Calculated properties

We ran r2SCAN meta-GGA on Zr2Cu2Ga (P4/mbm) and found that its first-neighbor distance r(Cu–Cu) is 2.43 angstrom, its Cu–Ga nearest-neighbor distance is 2.58 angstrom and its Zr–Cu nearest-neighbor distance is 2.69 angstrom.